DFT (r2SCAN) gives ZnPtSr3 (space group P21/m) a bulk modulus B0 of 24 GPa.

DFT (r2SCAN) predicts that AmCs2F8 (space group I4/mmm) has a VB1–VB2 splitting in the spin channel of the VBM of 0.00 eV and an energy offset to the valence-band maximum of the other spin channel of 0.06 eV.

DFT (r2SCAN) predicts that PtMgF5 (space group P1) has a mean atomic volume of 15.2 Å^3/atom.

HSE06 with spin–orbit coupling gives conduction-band electrons in natroxalate (Na2C2O4) a peak thermoelectric power factor per relaxation time at 300 K of 6.5 ×10¹⁰ W/(m K² s), a peak thermoelectric power factor per relaxation time at 600 K of 12 ×10¹⁰ W/(m K² s) and a peak thermoelectric power factor per relaxation time at 900 K of 14 ×10¹⁰ W/(m K² s).

HISS+SOC predicts that BaSbO3 (space group R-3) (-2.25% biaxial strain in the (11-20) plane, other dimensions held) has a min. optical phonon freq. at Γ (imag. as negative) of 49.98 1/cm.

DFT (r2SCAN) gives PdCoSi (space group P4/nmm) a magnetisation μ0M of 0.093 T and an electron spin polarisation at εF of -40 %.

r2SCAN+rVV10 predicts that PuNpKCl6 (space group P-31c) has a magnetic moment at the Np site of 3.83 Bohr magnetons and a magnetic moment at the Pu site of 5.26 Bohr magnetons.

r2SCAN with spin–orbit coupling predicts that electrons in Na2HPO4 (space group P21/c) has a Seebeck coefficient (1e+18 cm⁻³ doping, 900 K) of -549 uV/K, a Seebeck coefficient (1e+19 cm⁻³ doping, 900 K) of -352 uV/K and a Seebeck coefficient (1e+20 cm⁻³ doping, 900 K) of -168 uV/K.

DFT (r2SCAN) predicts that Al5Fe6V (space group P2/m) has a stiffness coefficient c44 of 127 GPa, a stiffness coefficient c55 of 76.9 GPa, a stiffness coefficient c66 of 128 GPa, a stiffness coefficient c15 of -8.7 GPa, a stiffness coefficient c25 of 3.8 GPa and a stiffness coefficient c35 of -1.5 GPa.

DFT (r2SCAN) gives Pd2Sc3 (space group P4/mbm) a Vzz(Pd) of -6.60 ×10²¹ V/m², a Pd quadrupolar asymmetry parameter ηQ of 0.43, a size of the Pd NMR quadrupolar coupling CQ of 105 MHz and a highest ν_NQR(Pd) of 30.6 MHz.

r2SCAN+rVV10 gives La3PSe2 (space group Immm) an EF-referenced center of mass of the occupied Se 4p partial DOS of -4.29 eV.

r2SCAN with HSE06 band edges gives the interface between Rh2Si and GaSb(110) (remark: this method failed a lab check: a barrier's change between two contacts on one III–V crystal; this method failed a lab check: a barrier's change between two nitrides or other such compounds on Si or Ge) an n-type Schottky barrier height of 0.26 eV and a p-type Schottky barrier height of 0.27 eV.